crystal & symmetry & case & theory & remark & result \\
\hline
dittmarite-type KNiPO$_{4}$·H$_{2}$O & - & - & r2SCAN+U and HSE06 & - & electronic permittivity 2.64; ionic permittivity 4.41; refractive index 1.63; birefringence 0.057; reflectance below the gap 0.057; electronic polarisability 9.08 Å³ per formula unit \\
Co1 Mg1 O24 P6 Sn2 V3 & P1 & - & r2SCAN+U & - & electron mass (at 14° from c) 37 m_e \\
Al2 Ge1 S4 & C2/m & - & r²SCAN & - & electron density of states mass 0.61 m_e; effective density of conduction states at 300 K 1.2e+19 per cm³; distance to the next conduction band 1.22 eV; hole mass 0.28 m_e; hole density of states mass 0.35 m_e; effective density of valence states at 300 K 5.3e+18 per cm³ \\
Hf2 Sc9 Zr1 & P4/mmm & - & r²SCAN & - & magnetisation 0.002 T; spin polarisation at Fermi level -3 % \\
CaAg2RuF8 & P2/m & - & r²SCAN & - & bulk over shear modulus 2.15; longitudinal sound speed 3.25 km/s; transverse sound speed 1.74 km/s; mean sound speed 1.95 km/s; Debye temperature 238 K; minimum lattice thermal conductivity 0.63 W/(m K) \\
Al4 Y1 Zn3 & P4/mmm & - & r2SCAN+SOC & - & volume 17.9 Å³/atom \\
C1 O4 Ti4 & P$\bar{3}$ & - & r2SCAN+rVV10 & - & energy of formation -2.66 eV/atom \\
F1 Se1 Zn1 & C2 & +0.8% biaxial strain in the (001) plane & HLE17 & - & calculated smallest direct gap 2.420 eV \\
Hg1 Mg1 S2 & R3m & at 300 K & r²SCAN & - & frequency below which heat is carried in 100 nm grains (50%) 108 cm-1; frequency below which heat is carried in 100 nm grains (90%) 157 cm-1 \\
Fe1 Ga1 Ti1 & I4mm & - & r²SCAN & doubtful & density 6.880 g/cm³; mean distance to the nearest neighbour 2.610 Å; lattice constant a 3.185 Å; lattice constant c 8.254 Å; mean distance from the Ti site to its 13 nearest neighbours 2.788 Å \\
Co1 Nb1 O6 Ra2 & I4/mmm & - & r2SCAN+U & - & sizes of spin moments (with spin-orbit coupling, Co) 2.92 μB \\
Bi1 Pt2 Te3 & P$\bar{3}$m1 & - & r2SCAN+rVV10 & - & volume 25.4 Å³/atom \\